1. Al2CS (I-42d), interstitial C: r²SCAN with HSE06 band edges (remark: further charges may be stable) number of unpaired electrons (q = +2) 0.00, number of unpaired electrons (q = +1) 1
2. HgZn3STe3 (P3m1), +2.4% biaxial strain in the (10-10) plane, other dimensions held: MACE-MPA-0 (machine-learned potential) minimum optical phonon frequency ω_min at the Γ point (imaginary modes negative) 27.02 cm-1
3. BaMgTe2 (I-42d): HSE06+D3 ΔEf -1.44 eV per atom
4. Sr2Ge2S5 (P2_1/c): r2SCAN second-order elastic constant C11 62.4 GPa, second-order elastic constant C12 23.5 GPa, second-order elastic constant C13 26.7 GPa, second-order elastic constant C22 73.0 GPa, second-order elastic constant C23 22.3 GPa, second-order elastic constant C33 54.7 GPa